First-principles data

Tl4CuO2I2 [Fmmm] | r²SCAN+rVV10 | conventional cell volume 1994 Å³ | number of atoms in the cell 72 | volume per atom 27.69 Å³
Pt3Au [P-3m1] | r²SCAN | unit cell volume 190.1 Å³ | number of formula units Z 3
HfZrIr₂ [Cmcm, #63] | r²SCAN | unit cell volume 288.8 Å³ | number of formula units Z 4
K2NaGaBr4 [P2/m] | r²SCAN+rVV10 | unit cell volume 251.5 Å³ | number of formula units Z 1
CdZn5S3Se3 [P3m1] | Stillinger-Weber (force field) | volume of the unit cell (12 atoms) 266.2 Å³ | volume per atom 22.18 Å³
ordered CdSe₀.₂Te₀.₈ [I4/mmm, #139] | PET-OMAD-S (machine-learned potential) | volume of the conventional unit cell 522.6 Å³ | number of atoms in the cell 20
In₅P₃S₃ [Pmm2, #25] | HSE06 | unit cell volume (11 atoms) 295.7 Å³
TiGeN2O [Cc] | r²SCAN | volume of the unit cell 307.4 Å³ | number of formula units Z 4